When the RuAl(110)–LaB₆(111) interface is calculated with r2SCAN+rVV10, the W_sep is 2.59 J m-2, the metal–substrate work of adhesion Wa (not exceeding 2σ_metal) is 2.59 J m-2, the wetting angle is 92 ° and the equilibrium interfacial distance d0 is 1.75 angstrom.
We ran r2SCAN+U+rVV10 on C₄H₈MnN₂O₆ in C2/c, No. 15 and found that its average atomic basin volume of nitrogen from Bader analysis is 17.5 Å^3, its average atomic basin volume of hydrogen from Bader analysis is 4.3 Å^3, its average atomic basin volume of manganese from Bader analysis is 10.1 Å^3, its average atomic basin volume of carbon from Bader analysis is 6.1 Å^3 and its average atomic basin volume of oxygen from Bader analysis is 16.4 Å^3.
When SrLaCoSbO₆ in R3, No. 146 is calculated with r2SCAN+U, the largest local moment is 2.61 Bohr magnetons, the magnetization is 0.00 T and the E(lowest non-FM order) − E(FM) is -8.7 meV per magnetic atom.
When Lu₂Be₁₇ in R3̄m, No. 166 is calculated with r²SCAN, the E_form is -0.17 eV/atom.
We ran r2SCAN+rVV10 on K₂ScUTe₄ in P2/m, No. 10 and found that its convex hull distance ΔE_hull is 17 meV/atom, its cohesive energy is 4.11 eV/atom, its crystal density is 5.23 g/cm³ and its formation energy E_f calculated with spin–orbit coupling (SOC) is -1.330 eV/atom.
We ran PBEsol on CoPt₄ in R3̄m, No. 166 (spins parallel) and found that its largest single-site spin moment (m_max) is 1.947 Bohr magnetons, its DOS near EF (about ±0.4 eV) is 1.251 states/eV per atom and its spin polarisation near the Fermi level is -19.21 %.
We ran r²SCAN on Fe2Se3 in C2/m (at 300 K) and found that its frequency at 50% cumulative lattice thermal conductivity is 44 cm⁻¹ and its frequency at 90% cumulative lattice thermal conductivity is 135 cm⁻¹.
When MnNbSe₄ in C2/m, No. 12 is calculated with r2SCAN + SOC, the orbital moment μL of Nb for b-axis magnetisation is -0.018 Bohr magnetons.
When Ho₂SiO₄Se in Pbcm, No. 57 is calculated with r²SCAN, the Fröhlich electron-phonon coupling parameter for holes is 4.30, the binding energy of the hole polaron is 193 meV and the mean energy of the longitudinal polar phonons is 42 meV.
When PtPd₂ in Cmcm, No. 63 (-4.5% uniaxial strain along [001]) is calculated with r2SCAN+SOC, the cell volume per atom is 15.0 A^3/atom.
We ran PBEsol on ScAlWO₆ in P312, No. 149 and found that its cell volume per atom is 10.7 A^3/atom.
When Ge on Si's site in beta-Si3N4 in P63/m is calculated with PBE0, the transition level ε(2-/0) measured from the VBM is 5.13 eV.
When beta-technetium trichloride is calculated with r2SCAN+rVV10, the site-averaged Tc spin moment (incl. induced contributions) is 1 Bohr magnetons.
When neutral antisite In on the Ag sublattice (In(Ag)) in AgInGa₂ in P4/mmm, No. 123 (32-atom cell, from the pure elements) is calculated with r²SCAN, the formation enthalpy is 0.11 eV.
We ran r²SCAN on Sr₃AgSbO₆ in R3̄c, No. 167 and found that its highest LO frequency of the IR-active modes is 620 cm⁻¹.
When CsKPdC₂ in C2/m, No. 12 (temperature: 300) is calculated with HSE06, the HSE06 BTE lattice thermal conductivity κL in the best-conducting direction at 300 K is 9.19 W/(m K), the κL,avg (300 K, isotopically pure, BTE, HSE06) is 3.68 W/(m K), the four-phonon scattering fraction for heat-carrying phonons at 300 K (BTE, HSE06) is 21.6 %, the MFP below which phonons contribute 50% of κ_lat at 300 K (HSE06, BTE) is 10.7 nm, the κ_lat (a axis, 300 K, HSE06 BTE) is 0.92 W/(m K) and the lattice thermal conductivity along the b axis at 300 K from the Boltzmann transport equation with HSE06 is 0.86 W/(m K).